Simulation summary

According to PET-OMat-S (machine-learned potential), cubic K2SnCl6 [Fm-3m] has a unit cell volume (36 atoms) of 1080 Å³.